With r2SCAN, we obtain for B2 C1 Ti2 (R-3m) a resistivity at 300 K of a square wire 8 nm wide in r2SCAN of 37.1 μΩ cm.
With r2SCAN, we obtain for LiCa2Al3 (R-3m) a resistivity at 300 K of a square wire 8 nm wide in r2SCAN of 27.3 μΩ cm.